InTe2 (space group P-3m1) by rev-vdW-DF2 -> B_0 45 GPa
CdGePSb (space group I212121) by PET-OMat-S (machine-learned potential) -> B_0 48 GPa
FePd7 (space group Fm-3m) by DFT-r2SCAN -> B_0 187 GPa
CTGS (calcium tantalum gallium silicate) by PBE+D3 -> B_0 106 GPa
MgSc3Cu2 (space group P4/mmm) by DFT-HSE06 -> B_0 68 GPa
Sb8Te3 (space group R-3m) by r2SCAN+D4 -> B_0 33 GPa
C5H4N2O4Zn (space group P21/c) by r2SCAN+rVV10 -> B_0 33 GPa
MgZrSi2O7 (space group C2) by MACE-MPA-0 (machine-learned potential) -> B_0 125 GPa